{"formula": "ordered WAl₀.₅In₀.₅Se₄", "sg": "Cm", "xc": "AM05", "cell volume (24 atoms) [Å³]": 529.8}
{"formula": "hexagonal Gd2O2S", "sg": "P-3m1", "xc": "mBEEF", "unit cell volume [Å³]": 85.74, "number of atoms in the cell": 5, "volume per atom [Å³]": 17.15}